{"formula": "intermetallic Fe2Co", "sg": "#227", "xc": "HSE06 hybrid DFT", "remark": "doubtful", "cell volume (24 atoms) [Å³]": 307.9, "volume per atom [Å³]": 12.83}
{"formula": "CdAlSbS", "sg": "Pca21", "xc": "r2SCAN meta-GGA", "unit cell volume [Å³]": 432.5, "number of atoms in the cell": 16}
{"formula": "Mg3Zn2O5", "sg": "I4/mmm", "xc": "PBEsol+U", "volume of the unit cell [Å³]": 185.0, "number of formula units Z": 2}
{"formula": "intermetallic MgZr2Cu", "sg": "#99", "xc": "r2SCAN meta-GGA", "cell volume (4 atoms) [Å³]": 79.72}
{"formula": "YSc2Sb", "sg": "Cmcm", "xc": "r²SCAN+rVV10", "volume of the conventional unit cell [Å³]": 405.6, "number of formula units Z": 4, "volume per atom [Å³]": 25.35}
{"formula": "intermetallic Ba5La", "sg": "#10", "xc": "r2SCAN meta-GGA", "unit-cell volume [Å³]": 719.2, "number of atoms in the cell": 12}
{"formula": "SrAl2Te4", "sg": "Cccm", "xc": "PET-OMat-S (machine-learned potential)", "unit cell volume [Å³]": 964.9, "number of atoms in the cell": 28, "volume per atom [Å³]": 34.46}
{"formula": "copper scandium tungsten oxide CuScW2O8", "sg": "#15", "xc": "PET-OMAD-S (machine-learned potential)", "unit cell volume [Å³]": 540.0, "number of atoms in the cell": 48, "volume per atom [Å³]": 11.25}
{"formula": "cadmium platinum oxide CdPt3O6", "sg": "#65", "xc": "r2SCAN meta-GGA", "unit cell volume [Å³]": 235.0, "number of formula units Z": 2}
{"formula": "TiTeF8", "sg": "Pca21", "xc": "r²SCAN+rVV10", "unit cell volume [Å³]": 585.6, "number of atoms in the cell": 40, "volume per atom [Å³]": 14.64}
{"formula": "LiHfNO", "sg": "#59", "xc": "SevenNet-l3i5 (machine-learned potential)", "conventional cell volume (Z = 2) [Å³]": 87.02}
{"formula": "barium gallium germanide BaGaGe", "sg": "#187", "xc": "r2SCAN meta-GGA", "cell volume [Å³]": 83.10, "number of formula units Z": 1}
{"formula": "intermetallic HfGaAlTl", "sg": "#22", "xc": "BEEF-vdW", "cell volume (Z = 4) [Å³]": 314.3}
{"formula": "zinc cobalt oxide ZnCoO3", "sg": "#15", "xc": "r²SCAN+U", "cell volume V (40 atoms) [Å³]": 399.6, "volume per atom [Å³]": 9.990}
{"formula": "Ra2TeF2", "sg": "#164", "xc": "r²SCANh", "volume of the unit cell [Å³]": 157.7, "number of formula units Z": 1}
{"formula": "FeSi2P4", "sg": "#8", "xc": "r²SCAN+rVV10", "unit cell volume (14 atoms) [Å³]": 213.1}
{"formula": "B2 CoAl", "sg": "#221", "xc": "r²SCAN+rVV10", "cell volume (2 atoms) [Å³]": 22.34}
{"formula": "intermetallic TaIrCu", "sg": "#63", "xc": "DFT-LDA", "volume of the conventional unit cell [Å³]": 174.9, "number of formula units Z": 4}
{"formula": "Ca2Fe2O5", "sg": "Pnma", "xc": "HSE06 hybrid DFT", "unit cell volume [Å³]": 446.4, "number of atoms in the cell": 36}
{"formula": "Zn4S3Se", "sg": "#6", "xc": "r2SCAN meta-GGA", "unit-cell volume [Å³]": 162.6, "number of formula units Z": 1}
{"formula": "RbZnP", "sg": "P4/nmm", "xc": "DFT (PBEsol)", "volume of the unit cell (6 atoms) [Å³]": 142.5}
{"formula": "RuNbN", "sg": "P3m1", "xc": "DFT (PBE)", "unit cell volume (3 atoms) [Å³]": 38.80, "volume per atom [Å³]": 12.93}
{"formula": "VPd2Al", "sg": "Fm-3m", "xc": "r²SCAN+rVV10", "remark": "not the ground state", "unit cell volume (16 atoms) [Å³]": 232.0}
{"formula": "ruthenium boride Ru2B", "sg": "#58", "xc": "OFR2", "volume of the unit cell [Å³]": 69.83, "number of formula units Z": 2}
{"formula": "Hg2SeTe", "sg": "#156", "xc": "Stillinger-Weber (force field)", "unit cell volume [Å³]": 123.3, "number of atoms in the cell": 4}
{"formula": "PdNiGe", "sg": "P3m1", "xc": "DFT (PBE)", "unit-cell volume (Z = 2) [Å³]": 85.20}
{"formula": "scandium gallium aluminum oxide ScGa2AlO6", "sg": "#146", "xc": "MACE-MPA-0 (machine-learned potential)", "cell volume (hexagonal axes) [Å³]": 303.5, "number of atoms in the cell": 30}
{"formula": "ScB3N4", "sg": "#8", "xc": "DFT (PBE)", "volume of the conventional unit cell [Å³]": 279.3, "number of atoms in the cell": 32}
{"formula": "intermetallic Y2Rh2CoSn5", "sg": "#36", "xc": "DFT (PBE)", "conventional cell volume (40 atoms) [Å³]": 838.0}
{"formula": "NiAs-type MgPo", "sg": "P63/mmc", "xc": "HSEsol", "cell volume [Å³]": 112.2, "number of atoms in the cell": 4, "volume per atom [Å³]": 28.05}
{"formula": "lead tin carbide PbSn2C3", "sg": "#156", "xc": "SevenNet-0 (machine-learned potential)", "unit cell volume [Å³]": 102.4, "number of atoms in the cell": 6, "volume per atom [Å³]": 17.07}
{"formula": "Li10SiP2S12", "sg": "#105", "xc": "MACE-MPA-0 (machine-learned potential)", "conventional cell volume (Z = 2) [Å³]": 977.5, "volume per atom [Å³]": 19.55}